Simulation summary

* Ca2(Se2O5)(SeO3) (P-1): r²SCAN elastic constant C44 20.8 GPa, elastic constant C55 33.7 GPa, elastic constant C66 20.4 GPa, elastic constant C14 0.5 GPa, elastic constant C15 -8.3 GPa, elastic constant C16 -0.2 GPa
* SrGa2Te2Se2 (Cccm): r2SCAN+rVV10 elastic constant C11 85.4 GPa, elastic constant C12 17.8 GPa, elastic constant C13 17.7 GPa, elastic constant C22 55.1 GPa, elastic constant C23 13.8 GPa, elastic constant C33 54.0 GPa